Computed values

Crystal	Theory	Remark	Result
In0.0625Al0.9375P0.4375Sb0.5625/InP interface, coherently strained to (001)-oriented InP	HSE06 + SOC	-	hole barrier from the first layer into the second 0.411 eV; computed first layer's gap 1.432 eV; computed second layer's gap 1.384 eV
Ge/In0.125Ga0.875As0.125P0.625Sb0.25 interface, coherently strained to (110)-oriented Ge	HSE06 + SOC	-	hole barrier from the first layer into the second 0.466 eV; computed first layer's gap 0.716 eV; computed second layer's gap 1.48 eV
β-Al1.5In0.5O3/β-Al0.75Ga1.25O3 on β-Ga2O3(001)	a dielectric-dependent hybrid + SOC	this method failed a lab check: barrier for holes	hole barrier from the first layer into the second -0.196 eV
AlN/AlGaN (62.5% Al) interface, coherently strained to (0001)-oriented GaN	HSE06 + SOC	this method failed a lab check: barrier for holes	hole barrier from the first layer into the second -0.152 eV
AgTa0.5Nb0.5O3/PbGeO3 on PbGeO3(001)	a dielectric-dependent hybrid + SOC	-	hole barrier from the first layer into the second 0.084 eV; computed first layer's gap 2.432 eV; computed second layer's gap 0.824 eV
β-(Al0.625Ga0.375)2O3/β-Ga2O3 interface, coherently strained to (010)-oriented β-Ga2O3	a dielectric-dependent hybrid + SOC	this method failed a lab check: barrier for holes	hole barrier from the first layer into the second -0.057 eV
PbHf0.75Ge0.25O3/BaTiO3 interface, coherently strained to (001)-oriented KTa0.75Nb0.25O3	a dielectric-dependent hybrid + SOC	-	hole barrier from the first layer into the second 0.482 eV; computed first layer's gap 3.153 eV; computed second layer's gap 3.196 eV
PbHfO3/La0.5Bi0.5In0.5Lu0.5O3 interface, coherently strained to (001)-oriented La0.5Bi0.5In0.5Lu0.5O3	a dielectric-dependent hybrid + SOC	-	hole barrier from the first layer into the second 0.091 eV; computed first layer's gap 3.246 eV; computed second layer's gap 4.115 eV
Ba0.5Pb0.5SnO3/SrSnO3 interface, coherently strained to (001)-oriented BaTiO3	a dielectric-dependent hybrid + SOC	-	hole barrier from the first layer into the second 0.854 eV; computed first layer's gap 3.15 eV; computed second layer's gap 4.50 eV
InAlP (43.75% In)/AlGaAs (93.75% Al) interface, coherently strained to (110)-oriented AlAs0.5625P0.4375	HSE06 + SOC	-	hole barrier from the first layer into the second -0.300 eV; computed first layer's gap 2.042 eV; computed second layer's gap 1.790 eV
Al0.0625Ga0.9375P0.6875Sb0.3125/AlAs interface, coherently strained to (001)-oriented GaAs	HSE06 + SOC	-	hole barrier from the first layer into the second 0.755 eV; computed first layer's gap 1.461 eV; computed second layer's gap 1.971 eV
K0.5Ag0.5SbO3/KTaO3 interface, coherently strained to (001)-oriented SrTiO3	a dielectric-dependent hybrid + SOC	-	hole barrier from the first layer into the second 0.696 eV; computed first layer's gap 1.16 eV; computed second layer's gap 3.85 eV
InAlAs (6.25% In)/InAlP (50% In) interface, coherently strained to (110)-oriented GaAs	HSE06 + SOC	-	hole barrier from the first layer into the second 0.279 eV; computed first layer's gap 1.90 eV; computed second layer's gap 2.17 eV
BaZr0.25Ge0.75O3/K0.5Na0.5Ta0.25Nb0.75O3 interface, coherently strained to (001)-oriented K0.5Na0.5Ta0.25Nb0.75O3	a dielectric-dependent hybrid + SOC	-	hole barrier from the first layer into the second 0.282 eV; computed first layer's gap 3.911 eV; computed second layer's gap 3.202 eV
KTaO3/BaTiO3 on KTaO3(001)	a dielectric-dependent hybrid + SOC	-	hole barrier from the first layer into the second -0.364 eV; computed first layer's gap 3.775 eV; computed second layer's gap 3.197 eV
AlGaN (43.75% Al)/In0.0625Al0.75Ga0.1875N interface, coherently strained to (0001)-oriented GaN	HSE06 + SOC	this method failed a lab check: barrier for holes	hole barrier from the first layer into the second 0.156 eV